Simulation summary

KCdPuTe3 [Cmcm] | r2SCAN+rVV10 | magnetic moment 0.83 μB/atom
Ca2Pd4Ga3Al [P-4m2] | r2SCAN | interband ε2 (0.5 eV) 109 | interband ε2 (0.75 eV) 57 | interband ε2 (1 eV) 39 | interband ε2 (1.25 eV) 27 | interband ε2 (1.5 eV) 23 | interband ε2 (2 eV) 10
thortveitite (scandium pyrosilicate) [C2/m] | r2SCAN | energy above hull 0.0 meV/atom | cohesive energy 6.83 eV/atom | density 3.39 g/cm³ [experiment: density 3.3 g/cm³ (thortveitite)]
CsLiPbSe2 [C2/m] | r2SCAN+rVV10 | nearest neighbours (Li–Se) 2.57 Å | nearest neighbours (Pb–Se) 2.74 Å | nearest neighbours (Cs–Se) 3.57 Å
In3Ga2P4Sb [R3m], +1.6% biaxial strain in the (0001) plane, other dimensions held | PBEsol (remark: without LO-TO splitting) | highest zone-center phonon 343 cm-1
YMg2Si2 [P4/mmm] | r2SCAN | absorption of a small sphere in water (400 to 700 nm) 13 μm²/μm³ | absorption of a small sphere in water (700 to 1350 nm) 7.3 μm²/μm³
SrIrGa5 [P4/mmm] | r2SCAN | mean Bader basin volume (Sr) 16.7 Å³ | mean Bader basin volume (Ir) 23.6 Å³ | mean Bader basin volume (Ga) 19.3 Å³
MnFe3Sb2(PO4)6 [P1] | r2SCAN+U | mean Bader charge (Mn) 1.95 e | mean Bader charge (Fe) 2.05 e | mean Bader charge (Sb) 2.12 e | mean Bader charge (P) 3.89 e | mean Bader charge (O) -1.49 e
ordered YGe0.5Si0.5 [Amm2] | r2SCAN | shear modulus 65.9 GPa | Young's modulus 159 GPa | Poisson ratio 0.20 | density 5.21 g/cm³ | hydrostatic bulk modulus 89.2 GPa | universal anisotropy index 0.49
HfZrMnCo [P4mm] | r2SCAN | states at Fermi level with spin-orbit coupling 0.72 per eV per atom | cohesive energy with spin-orbit coupling 5.05 eV/atom
LaRh2Sn [Pmmn] | r2SCAN | colour CIELAB (L*) 77 | colour CIELAB (a*) 2 | colour CIELAB (b*) 2 | colour CIELAB (C*) 3
Ag2FeAlO4 [P-3m1], absolute temperature 300 K | r2SCAN+U | frequency below which heat is carried (50%) 95 cm-1 | frequency below which heat is carried (90%) 272 cm-1